Within r2SCAN, tetragonal SrRhZnSn2 (P4/nmm, No. 129) is found to have an abs. cross section per particle volume (small sphere in water, 400–700 nm) of 22 μm²/μm³ and an abs. cross section per particle volume (small sphere in water, 700–1350 nm) of 6.9 μm²/μm³.
rhombohedral ScAuAl4Ge2 (R-3m, No. 166) was studied in r2SCAN, where its abs. cross section per particle volume (small sphere in water, 400–700 nm) equals 11 μm²/μm³ and its abs. cross section per particle volume (small sphere in water, 700–1350 nm) equals 5.3 μm²/μm³.
Within r2SCAN, Mg3VIr4 (P4/mmm) is found to have an abs. cross section per particle volume (small sphere in water, 400–700 nm) of 9.7 μm²/μm³ and an abs. cross section per particle volume (small sphere in water, 700–1350 nm) of 4.2 μm²/μm³.
Within r2SCAN, hexagonal Sc3Mg3PdPt2 (P-62m, No. 189) is found to have an abs. cross section per particle volume (small sphere in water, 400–700 nm) of 24 μm²/μm³ and an abs. cross section per particle volume (small sphere in water, 700–1350 nm) of 5.6 μm²/μm³.
Ag2SnSbS4 (Pmn21) was studied in r²SCAN+rVV10, where its abs. cross section per particle volume (small sphere in water, 400–700 nm) equals 15 μm²/μm³ and its abs. cross section per particle volume (small sphere in water, 700–1350 nm) equals 7.8 μm²/μm³.
Within r2SCAN, LaNi2GeP (P4/nmm) is found to have an abs. cross section per particle volume (small sphere in water, 400–700 nm) of 17 μm²/μm³ and an abs. cross section per particle volume (small sphere in water, 700–1350 nm) of 8.9 μm²/μm³.
Within r2SCAN, tetragonal La2Pd4CuSi3 (P-4m2, No. 115) is found to have an abs. cross section per particle volume (small sphere in water, 400–700 nm) of 23 μm²/μm³ and an abs. cross section per particle volume (small sphere in water, 700–1350 nm) of 7.3 μm²/μm³.
hexagonal HfIr3B4 (P6_3/m, No. 176) was studied in r2SCAN, where its abs. cross section per particle volume (small sphere in water, 400–700 nm) equals 8.2 μm²/μm³ and its abs. cross section per particle volume (small sphere in water, 700–1350 nm) equals 4.4 μm²/μm³.